Simulation summary

TaRh3Co3Al (Amm2)
functional: DFT (PBEsol)
conventional cell volume (Z = 2): 203.0 Å³

sodium lutetium sulfide (R-3m)
functional: DFT (PBEsol)
cell volume (hexagonal axes): 253.6 Å³
number of formula units Z: 3
volume per atom: 21.13 Å³

La<sub>3</sub>BiS<sub>3</sub> (C2/m)
functional: r2SCAN+D3(BJ)-ATM
cell volume V (28 atoms): 947.0 Å³

w-boron arsenide
functional: DFT (PBEsol)
volume of the conventional unit cell: 54.55 Å³
number of atoms in the cell: 4
volume per atom: 13.64 Å³

PbTeWO<sub>6</sub> (P3)
functional: HSE06 hybrid DFT
cell volume: 140.9 Å³
number of atoms in the cell: 9

Na<sub>2</sub>LiScF<sub>6</sub> (Fm-3m)
functional: PET-OMAD-S (machine-learned potential)
volume of the conventional unit cell: 495.9 Å³
number of formula units Z: 4
volume per atom: 12.40 Å³

manganese monosulfide (R-3m)
functional: PET-OMat-S (machine-learned potential)
unit-cell volume (hexagonal axes): 92.31 Å³
number of formula units Z: 3

SbNbTe4 (Imma)
functional: PET-OMAD-S (machine-learned potential)
unit cell volume (24 atoms): 737.0 Å³

corundum-type chromic oxide
functional: DFT (PBEsol)
cell volume V (hexagonal axes, 30 atoms): 278.8 Å³

hexagonal tantalum diboride
functional: DFT (PBEsol)
unit cell volume: 27.09 Å³
number of atoms in the cell: 3

Sn<sub>2</sub>SeTe (R-3m)
functional: DFT (PBE)
cell volume V (hexagonal axes): 363.3 Å³
number of formula units Z: 3

SnSiGe2 (Cm)
functional: PET-OMat-S (machine-learned potential)
volume of the unit cell (24 atoms): 617.4 Å³

Tl<sub>2</sub>Te<sub>5</sub> (C2/m)
functional: MACE-MPA-0 (machine-learned potential)
volume of the unit cell (Z = 2): 510.2 Å³

calcium fluoride (Fm-3m)
functional: DFT (PBE)
unit cell volume: 167.8 Å³
number of formula units Z: 4

Ga<sub>4</sub>V<sub>2</sub>O<sub>9</sub> (C2/m)
functional: r2SCAN+U
unit cell volume: 645.0 Å³
number of atoms in the cell: 60

ordered ZrS<sub>1.25</sub>Te<sub>0.75</sub> (P3m1)
functional: rVV10
unit cell volume (12 atoms): 315.4 Å³

ZrMnCuBe<sub>3</sub> (R3m)
functional: r2SCAN meta-GGA
unit cell volume (hexagonal axes): 211.1 Å³
number of atoms in the cell: 18

Mg2Cd3ZnO6 (P2/m)
functional: r2SCAN meta-GGA
conventional cell volume: 142.8 Å³
number of formula units Z: 1

MgZnSn<sub>2</sub>P<sub>3</sub>Sb (P1)
functional: PET-OMAD-S (machine-learned potential)
unit cell volume: 203.5 Å³
number of atoms in the cell: 8

HfTaSi<sub>2</sub> (P4/mmm)
functional: DFT-LDA
unit-cell volume (Z = 1): 68.42 Å³
volume per atom: 17.11 Å³

diantimony trioxide (Fd-3m)
functional: LAK
cell volume: 1518 Å³
number of formula units Z: 16
volume per atom: 18.97 Å³

CaFeSi (P4/nmm)
functional: r2SCAN meta-GGA
unit-cell volume: 115.3 Å³
number of atoms in the cell: 6

PbAs<sub>2</sub>O<sub>6</sub> (P-31m)
functional: DFT (PBEsol)
unit cell volume: 115.2 Å³
number of formula units Z: 1

Sc<sub>8</sub>CTe<sub>3</sub>Se<sub>3</sub> (R-3m)
functional: r2SCAN meta-GGA
unit cell volume (hexagonal axes): 1049 Å³
number of formula units Z: 3
volume per atom: 23.32 Å³